Computed values

At the r2SCAN level, NaYb2TaO6 [Pmn21] shows a site moments (Yb) of 0.93 μB.